Calculated properties

Task: estimate the DFT-LDA result for tetragonal Al [No. 139].
Answer: density of states within about 0.4 eV of the Fermi level 0.389 states/eV per atom

Q: What does DFT (PBEsol) give for tetragonal MgPbS$_2$ [No. 123]?
A: The density of states within about 0.4 eV of the Fermi level is 0.035 states/eV per atom, the shear modulus (Hill average) is 37.42 GPa, the Young's modulus (Hill average) is 94.17 GPa, the highest zone-centre vibration of the computed cell is 209.6 cm⁻¹, the Poisson's ratio (Hill average) is 0.258 and the longitudinal speed of sound in a polycrystal is 4.560 km/s.

Q: What does DFT (PBE) give for tetragonal LaLuS$_2$ [No. 123]?
A: The density of states within about 0.4 eV of the Fermi level is 0.464 states/eV per atom and the energy of mixing from LaS and LuS in the Fm-3m structure is 107.7 meV/atom.

Task: estimate the DFT (PBEsol) result for monoclinic HfZrCN [No. 12] (superlattice, 1/1 stacking).
Answer: density of states within about 0.4 eV of the Fermi level 0.235 states/eV per atom

Q: What does WC give for cubic AgIr$_3$ [No. 221]?
A: The density of states within about 0.4 eV of the Fermi level is 1.420 states/eV per atom.

Q: What does DFT (PBE) give for cubic Ag$_3$Pb [No. 221] (remark: doubtful)?
A: The density of states within about 0.4 eV of the Fermi level is 0.315 states/eV per atom.

Q: What does DFT-LDA give for Zn$_{\mathrm{Cu}}$ in cubic YPtCu$_4$ [No. 216] (1/16 substitution)?
A: The density of states within about 0.4 eV of the Fermi level is 0.482 states/eV per atom.

Task: estimate the DFT (PBE) result for LiCdB2 [P-6m2] (1 + 1 superlattice).
Answer: density of states within about 0.4 eV of the Fermi level 0.240 states/eV per atom

Q: What does r2SCAN meta-GGA give for neutral Ge$_{\mathrm{Si}}$ (site 2 of 2) in monoclinic ordered Pt$_2$Ge$_{0.25}$Si$_{0.75}$ [No. 12] (simulation box of 24 atoms)?
A: The density of states within about 0.4 eV of the Fermi level is 0.248 states/eV per atom.

Q: What does DFT-LDA give for cubic La$_4$PTe$_3$ [No. 221]?
A: The density of states within about 0.4 eV of the Fermi level is 0.528 states/eV per atom, the shear modulus (Hill average) is 33.21 GPa, the Young's modulus (Hill average) is 86.19 GPa, the highest zone-centre vibration of the computed cell is 182.7 cm⁻¹, the Poisson's ratio (Hill average) is 0.298 and the longitudinal speed of sound in a polycrystal is 4.184 km/s.

Task: estimate the RPBE result for Mo.
Answer: density of states within about 0.4 eV of the Fermi level 0.634 states/eV per atom

Q: What does PBE+D3(BJ) give for W substituting for Mo in VMoS2Se2 [P-6m2] (under +2.4% of biaxial strain in the (0001) plane (on the ordered crystal's own axes), 1 in 4)?
A: The density of states within about 0.4 eV of the Fermi level is 0.234 states/eV per atom, the spin polarisation near the Fermi level is -15.47 %, the net spin moment of the cell is 3.608 μB and the largest spin moment on one atom is 0.846 μB.

Task: estimate the PBE+D4 result for orthorhombic ordered Sr$_{0.5}$Ca$_{0.5}$Ga$_4$ [No. 65].
Answer: density of states within about 0.4 eV of the Fermi level 0.228 states/eV per atom

Task: estimate the DFT-LDA result for trigonal InGa$_2$As$_2$Sb [No. 156].
Answer: density of states within about 0.4 eV of the Fermi level 0.044 states/eV per atom

Q: What does rev-vdW-DF2 give for orthorhombic Mo$_3$O$_5$Se$_4$ [No. 38]?
A: The density of states within about 0.4 eV of the Fermi level is 0.353 states/eV per atom.

Q: What does DFT (PBEsol) give for Hf$_{\mathrm{Ti}}$ (site 3 of 3) in tetragonal Ti$_5$NbRu$_6$ [No. 139] (doped with 20% hafnium)?
A: The density of states within about 0.4 eV of the Fermi level is 0.534 states/eV per atom.

Q: What does r2SCAN meta-GGA give for CaPtSi3 [I4mm]?
A: The density of states within about 0.4 eV of the Fermi level is 0.266 states/eV per atom.

Task: estimate the DFT (PBE) result for CuRh3 [Pm-3m] (remark: doubtful).
Answer: density of states within about 0.4 eV of the Fermi level 1.557 states/eV per atom

Task: estimate the MS2 result for rhombohedral Y$_2$LuB$_6$ [No. 166].
Answer: density of states within about 0.4 eV of the Fermi level 0.289 states/eV per atom

Task: estimate the r2SCAN meta-GGA result for neutral Mg$_{\mathrm{i}}$ in hexagonal CaMg$_{14}$Nb [No. 187] (simulation box of 48 atoms).
Answer: density of states within about 0.4 eV of the Fermi level 0.523 states/eV per atom

Q: What does optB88-vdW give for Ta$_{\mathrm{Sc}}$ in C15 ScNi$_2$ (1/8 substitution)?
A: The density of states within about 0.4 eV of the Fermi level is 0.858 states/eV per atom.

Task: estimate the vdW-DF2 result for cubic NbMo [No. 221] (superlattice, 1/1 stacking).
Answer: density of states within about 0.4 eV of the Fermi level 0.756 states/eV per atom

Task: estimate the LAK result for trigonal CoIr$_2$Al$_3$ [No. 164] (remark: doubtful).
Answer: density of states within about 0.4 eV of the Fermi level 0.290 states/eV per atom

Task: estimate the DFT-LDA result for neutral Vac$_{\mathrm{Ti}}$ in trigonal ZrTiS$_2$Se$_2$ [No. 164] (simulation box of 24 atoms).
Answer: density of states within about 0.4 eV of the Fermi level 0.455 states/eV per atom

Q: What does r2SCAN meta-GGA give for neutral Vac$_{\mathrm{Ge}}$ (next to 3 C) in hexagonal Ge$_3$C [No. 186] (simulation box of 32 atoms) (remark: doubtful)?
A: The density of states within about 0.4 eV of the Fermi level is 0.177 states/eV per atom.

Q: What does DFT (PBEsol) give for tetragonal Si$_4$C [No. 119]?
A: The density of states within about 0.4 eV of the Fermi level is 0.122 states/eV per atom.

Q: What does revTPSS give for tetragonal MoV$_4$Si$_3$ [No. 140]?
A: The density of states within about 0.4 eV of the Fermi level is 0.710 states/eV per atom.

Q: What does DFT (PBEsol) give for tetragonal Ru$_2$Co$_2$Zn$_2$SiGe [No. 115] (superlattice, 2/2 stacking)?
A: The density of states within about 0.4 eV of the Fermi level is 0.473 states/eV per atom.

Q: What does DFT (PBEsol) give for Hf3TiB8 [P6/mmm]?
A: The density of states within about 0.4 eV of the Fermi level is 0.110 states/eV per atom, the shear modulus (Hill average) is 257.0 GPa, the Young's modulus (Hill average) is 582.2 GPa, the elastic constant C11 is 634.7 GPa, the elastic constant C12 is 65.17 GPa and the elastic constant C13 is 128.6 GPa.

Task: estimate the DFT (PBEsol) result for Cu.
Answer: density of states within about 0.4 eV of the Fermi level 0.316 states/eV per atom, shear modulus (Hill average) 58.26 GPa, Young's modulus (Hill average) 156.3 GPa, elastic constant C11 203.2 GPa, elastic constant C12 145.0 GPa and elastic constant C44 92.50 GPa
Experiment gives Cu (Fm-3m) a shear modulus of 48 GPa (polycrystal, 293 K), a Young's modulus of 130 GPa (soft), a C11 of 168.4 GPa (fcc), a C12 of 121.4 GPa (A1, single crystal, 298 K, adiabatic) and a C44 of 75 GPa (single crystal, 300 K).

Q: What does DFT (PBEsol) give for neutral Vac$_{\mathrm{O}}$ (site 4 of 4) in monoclinic LiNiP$_2$O$_7$ [No. 5] (simulation box of 33 atoms)?
A: The density of states within about 0.4 eV of the Fermi level is 0.254 states/eV per atom, the spin polarisation near the Fermi level is -35.09 %, the net spin moment of the cell is 5.032 μB and the largest spin moment on one atom is 1.525 μB.

Task: estimate the DFT (PBE) result for pyrite-type OsSe$_2$ (remark: doubtful).
Answer: density of states within about 0.4 eV of the Fermi level 0.088 states/eV per atom